DFT results

| Formula | Symmetry | Case | Theory | Remark | Result |
|---|---|---|---|---|---|
| ordered Mg$_{0.5}$Hg$_{0.5}$Te | R3m, #160 | Rb$_{\mathrm{Mg}}$ center | r2SCAN+rVV10, against HSE06's band edges | - | acceptor CTL w.r.t. VBM 0.39 eV; depth ΔE of the deepest defect level from the closer of E$_{c}$ and E$_{v}$ 0.39 eV; defect PL peak position 0.31 eV; classical capture barrier 0.07 eV |
| Cu2CdGeTeS3 | Cm | K on Cd's site | a hydrogen-like model (on r2SCAN's band mass) | a hydrogen-like estimate | acceptor CTL w.r.t. VBM 0.05 eV; depth ΔE of the deepest defect level from the closer of E$_{c}$ and E$_{v}$ 0.05 eV |
| Mg5ZnN4 | Pmmn | interstitial F | r2SCAN, against HSE06's band edges | - | acceptor CTL w.r.t. VBM 0.65 eV; depth ΔE of the deepest defect level from the closer of E$_{c}$ and E$_{v}$ 0.65 eV |
| scandium(III) selenide | Fddd, #70 | Ca$_{\mathrm{Sc}}$ center | a hydrogen-like model (on r2SCAN's band mass) | a hydrogen-like estimate | acceptor CTL w.r.t. VBM 0.01 eV; depth ΔE of the deepest defect level from the closer of E$_{c}$ and E$_{v}$ 0.01 eV |
| ordered In$_{0.125}$Ga$_{0.875}$Sb | F$\bar{4}$3m, #216 | Ni$_{\mathrm{Ga}}$ center | r2SCAN+rVV10, against HSE06's band edges | - | acceptor CTL w.r.t. VBM 0.13 eV; depth ΔE of the deepest defect level from the closer of E$_{c}$ and E$_{v}$ 0.13 eV |